Calculated properties

formula  space group  functional  result
Ti2SiO6  C2  MACE-MPA-0 (machine-learned potential)  unit cell volume (18 atoms) 311.2 Å³
BaLa2Th(BO3)4  P-1  r²SCAN  unit cell volume (40 atoms) 531.2 Å³; volume per atom 13.28 Å³
Ru2VSi  P4/mmm, tetragonal  r²SCAN  unit cell volume 51.27 Å³; number of atoms in the cell 4; volume per atom 12.82 Å³
Cu4Ag  C2/m, monoclinic  r²SCAN  unit cell volume 126.5 Å³; number of formula units Z 2; volume per atom 12.65 Å³
RhLa  Cmcm, orthorhombic  r2SCAN+D3  unit cell volume 184.9 Å³; number of formula units Z 4
PbSn2Ge3Si4  Pm, monoclinic  GGA-PBE  unit cell volume 529.2 Å³; number of atoms in the cell 20; volume per atom 26.46 Å³
NiPdSi2  Pmm2, orthorhombic  r²SCAN  unit cell volume 51.34 Å³; number of atoms in the cell 4; volume per atom 12.83 Å³
GaCdMn4C2  P-6m2, hexagonal  BEEF-vdW  unit cell volume 96.92 Å³; number of atoms in the cell 8
C12H8Cl2FeO4S8  P-1, triclinic  r2SCAN+rVV10  unit cell volume (70 atoms) 976.5 Å³; volume per atom 13.95 Å³
BaSnF6  R-3m  LDA  unit cell volume (hexagonal axes) 340.3 Å³; number of atoms in the cell 24
Sr4Zn3F14  P-62m  r²SCAN  unit cell volume (Z = 1) 281.8 Å³; volume per atom 13.42 Å³
Nb4N3  Fmmm  LDA  unit cell volume (Z = 4) 321.5 Å³